Computed values

wolframite-type GaTaO4 ((001) in-plane biaxial strain of -1.2%) was studied in HSE06, where its longest center-to-vertex distance in the Ta coordination polyhedron equals 2.100 angstrom and its ε_⊥ (normal to the (001) plane) equals 0.971 %.

Ta3P5 (tantalum phosphide) (space group Cmcm, orthorhombic) ((010) in-plane biaxial strain of -1.5%) was studied in r2SCAN, where its longest center-to-vertex distance in the Ta coordination polyhedron equals 2.556 angstrom and its ε_⊥ (normal to the (010) plane) equals 1.028 %.